Simulation summary

crystal; symmetry; functional; result
Cu5Au6Al intermetallic; #10; r2SCAN; "energy above hull (E_hull) 0.0 meV atom⁻¹; cohesive energy (E_coh) 3.76 eV/atom; DOS(E_F) 0.28 per eV per atom; bare electronic specific heat coefficient γ 7.9 mJ/(mol K²); mass density 14.35 g cm⁻³; formation energy per atom including spin-orbit coupling -0.141 eV/atom"
Rh5Pt12Ag intermetallic; #12; r2SCAN; "energy above hull (E_hull) 31 meV atom⁻¹; cohesive energy (E_coh) 5.46 eV/atom; DOS(E_F) 1.20 per eV per atom; bare electronic specific heat coefficient γ 50.8 mJ/(mol K²); mass density 18.18 g cm⁻³; formation energy per atom including spin-orbit coupling -0.004 eV/atom"
YMg2Pd4Sn intermetallic; #166; r2SCAN; "energy above hull (E_hull) 88 meV atom⁻¹; cohesive energy (E_coh) 4.13 eV/atom; DOS(E_F) 0.27 per eV per atom; bare electronic specific heat coefficient γ 5.12 mJ/(mol K²); mass density 7.97 g cm⁻³; formation energy per atom including spin-orbit coupling -0.722 eV/atom"
Ti2V4As3N3; C2/c; r2SCAN; "energy above hull (E_hull) 126 meV atom⁻¹; cohesive energy (E_coh) 5.33 eV/atom; DOS(E_F) 0.42 per eV per atom; bare electronic specific heat coefficient γ 11.8 mJ/(mol K²); mass density 6.43 g cm⁻³"
indium rhodium iridium oxide InRhIrO6; #163; r2SCAN; "energy above hull (E_hull) 100 meV atom⁻¹; cohesive energy (E_coh) 4.63 eV/atom; DOS(E_F) 0.21 per eV per atom; bare electronic specific heat coefficient γ 4.50 mJ/(mol K²); mass density 8.09 g cm⁻³; formation energy per atom including spin-orbit coupling -1.082 eV/atom"
CrCoRh2; Pmmm; r2SCAN; "energy above hull (E_hull) 62 meV atom⁻¹; cohesive energy (E_coh) 4.83 eV/atom; DOS(E_F) 0.80 per eV per atom; bare electronic specific heat coefficient γ 7.56 mJ/(mol K²); mass density 10.04 g cm⁻³"
Pr5Mg41 intermetallic; #87; r2SCAN; "energy above hull (E_hull) 0.0 meV atom⁻¹; DOS(E_F) 0.31 per eV per atom; bare electronic specific heat coefficient γ 34.0 mJ/(mol K²); mass density 2.52 g cm⁻³"
YPd6Zn5 intermetallic; #65; r2SCAN; "energy above hull (E_hull) 48 meV atom⁻¹; cohesive energy (E_coh) 3.63 eV/atom; DOS(E_F) 0.28 per eV per atom; bare electronic specific heat coefficient γ 8.0 mJ/(mol K²); mass density 9.66 g cm⁻³"
yttrium iridium silicide YIr6Si4; #187; r2SCAN; "energy above hull (E_hull) 2 meV atom⁻¹; cohesive energy (E_coh) 6.87 eV/atom; DOS(E_F) 0.27 per eV per atom; bare electronic specific heat coefficient γ 7.0 mJ/(mol K²); mass density 13.95 g cm⁻³; formation energy per atom including spin-orbit coupling -0.889 eV/atom"
Sc5Ge2As; #140; r2SCAN; "energy above hull (E_hull) 102 meV atom⁻¹; cohesive energy (E_coh) 4.77 eV/atom; DOS(E_F) 0.74 per eV per atom; bare electronic specific heat coefficient γ 13.92 mJ/(mol K²); mass density 4.61 g cm⁻³"
La3Pt7Ag2; R-3m; r2SCAN; "energy above hull (E_hull) 60 meV atom⁻¹; cohesive energy (E_coh) 5.67 eV/atom; DOS(E_F) 0.56 per eV per atom; bare electronic specific heat coefficient γ 15.7 mJ/(mol K²); mass density 14.01 g cm⁻³; formation energy per atom including spin-orbit coupling -0.868 eV/atom"
Mn4GaAl3; Pmmm; r2SCAN; "energy above hull (E_hull) 0.0 meV atom⁻¹; cohesive energy (E_coh) 3.62 eV/atom; DOS(E_F) 0.35 per eV per atom; bare electronic specific heat coefficient γ 6.64 mJ/(mol K²); mass density 5.51 g cm⁻³"